Calculated properties

According to r2SCAN+D3(BJ), an O-on-Br substitution in a sheet of RhTeBr (1 of 12 replaced) has a valence band maximum below the vacuum level of 5.62 eV. According to SevenNet-l3i5 (machine-learned potential), GeSc2Te4 [I-4m2] (remark: doubtful: it includes the strain energy of another functional's geometry) has a relative energy vs. the R3m polymorph of 44.02 meV atom⁻¹. According to r²SCAN, Ta2N3 [#63] has a volumetric mass density of 12.83 g/cm^3, an energy of cohesion of 7.25 eV per atom and a total DOS at the Fermi energy of 0.17 per eV per atom. According to r²SCAN, pyrochlore Lu2Sn2O7 has an ε_∞ (r2SCAN) of 4.06. At the r²SCAN level, La3PdPt2In3 [#189] shows an electric field gradient V_zz at La of -5.43 ×10²¹ V/m², an absolute value of the nuclear quadrupole coupling constant of lanthanum of 27.1 MHz, a highest zero-field quadrupole resonance frequency of the La nuclei of 5.73 MHz, an electric field gradient V_zz at Pd of 3.49 ×10²¹ V/m² and a palladium electric field gradient (EFG) asymmetry parameter of 0.00. At the r²SCAN level, LaAg2Al10 [#69] shows a bulk modulus of 86 GPa. At the r²SCAN level, Ta3B2 [P4/mbm] shows a heat of formation of -0.74 eV per atom. At the r²SCAN level, CaLa2HfO6 [#146] shows a max. EO coefficient r_ij of 4.36 pm/V, a largest EO figure of merit n³r of 38.1 pm/V and a maximum n³r/ε with ε along the applied field of 1.71 pm/V. According to HSE, N on the Sn site in spinel Sn3N4 (Wyckoff position 8a (0.12, 0.12, 0.12)) (remark: further charges may be stable) has a donor level (0/+) above E_v of 1.64 eV and a donor ionization energy (0/+) of 0.00 eV. According to r2SCAN + spin-orbit coupling, holes in LiGe [#88] (remark: The undoped crystal's own electrons and holes change the coefficient by 10 μV/K or more up to 10²⁰ per cm³ at 300 K, up to 10²⁰ at 600 K and up to 10²⁰ at 900 K, and the second set's often at heavier doping and lower temperature too. Those values, of which some even have their sign reversed, hang on the overlap, and on giving electrons and holes the same relaxation time. r2SCAN can close a real gap. HSE06 gives these bands no gap) has a maximum power factor per unit relaxation time (PF/τ) at room temperature of 4.8 ×10¹⁰ W/(m K² s), a maximum power factor per unit relaxation time (PF/τ) at 600 K of 19 ×10¹⁰ W/(m K² s) and a maximum power factor per unit relaxation time (PF/τ) at 900 K of 36 ×10¹⁰ W/(m K² s). At the r²SCAN level, Ti3Ni2B6 [#65] shows a heat of formation of -0.69 eV per atom. At the revTPSS level, α-La2S3 shows a P-wave velocity of 4.96 km/s, a transverse speed of sound of 2.71 km/s and a Debye temperature T_D of 308 K. In the lab, it shows a Debye temperature of 317 K (α). At the HSE level, Zn6S2SeTe3 [#156] shows a theoretical E_g^dir of 1.288 eV. At the r²SCAN level, Ga8SbAs7 [#216] shows a bandgap at room temperature computed with the r²SCAN functional of 0.42 eV. At the r2SCAN+U level, NaFeZr2F11 [#12] shows an electric field gradient V_zz at Zr of 6.62 ×10²¹ V/m², a zirconium electric field gradient (EFG) asymmetry parameter of 0.33, an absolute value of the nuclear quadrupole coupling constant of zirconium of 28.2 MHz and a highest zero-field quadrupole resonance frequency of the Zr nuclei of 8.27 MHz. According to r2SCAN+rVV10, Ba3LaInS6 [#167] has an energy separation between the two highest valence bands of 0.00 eV.